r2SCAN+U with independent particles and r2SCAN+U's gap, where absorption reaches 1 per μm run on stoiberite (Cu₅V₂O₁₀) (remark: by direct transitions alone, 0.28 eV above the indirect gap) finished: photon energy at which absorption reaches 1 per μm = 1.08 eV
r2SCAN+U with independent particles and HSE06's gap, where absorption reaches 1 per μm run on MnFe₂TiO₆ (R3, #146), gap: HSE06, wavelength: 589, thickness: 30 (remark: by direct transitions alone, 0.06 eV above the indirect gap) finished: photon energy at which absorption reaches 1 per μm = 2.20 eV
an independent-particle absorption spectrum (r2SCAN, shifted to HSE06's gap) run on Mg₆MnS₈ (Fm3̄m, #225) (remark: by direct transitions alone, 0.47 eV above the indirect gap) finished: photon energy at which absorption reaches 1 per μm = 1.81 eV